Calculated properties

Crystal & Space group & Theory & Result \\
\hline
D022 TaNi3 & I4/mmm & SCAN & cell volume (8 atoms) 94.66 Å³; volume per atom 11.83 Å³ \\
LN-type ZnTiO$_{3}$ & - & r2SCAN & conventional cell volume (hexagonal axes, Z = 6) 307.5 Å³; volume per atom 10.25 Å³ \\
MgYScHfO$_{6}$ & R3, No. 146 & r²SCAN0 & unit cell volume (hexagonal axes, Z = 3) 360.0 Å³ \\
CdZnHfSe$_{4}$ & I-4, No. 82 & PET-OMat-S (machine-learned potential) & unit cell volume 407.9 Å³; number of atoms in the cell 14 \\
Cd$_{2}$Ta$_{3}$O$_{8}$ & C2/m, No. 12 & r2SCAN & unit cell volume 346.9 Å³; number of atoms in the cell 26 \\
AlHF$_{2}$ & Cc, No. 9 & r2SCAN & volume of the unit cell 162.6 Å³; number of formula units Z 4; volume per atom 10.16 Å³ \\
SrMgSn & Pnma & LDA & unit-cell volume 330.6 Å³; number of formula units Z 4 \\
LaNiRuGe$_{2}$ & F222, No. 22 & SevenNet-0 (machine-learned potential) & conventional cell volume (20 atoms) 369.9 Å³ \\
CsAg$_{3}$Te$_{2}$ & P-3m1, No. 164 & HSEsol & cell volume (Z = 1) 228.4 Å³ \\
AlAs & Cmc2$_{1}$, No. 36 & PET-OMat-S (machine-learned potential) & cell volume V (8 atoms) 188.4 Å³ \\
MoPdZn$_{2}$ & P4/mmm, No. 123 & rVV10 & unit-cell volume (4 atoms) 60.07 Å³ \\
ordered YOBr$_{0.5}$I$_{0.5}$ & P4mm, No. 99 & vdW-DF-cx & volume of the conventional unit cell 128.5 Å³; number of atoms in the cell 6 \\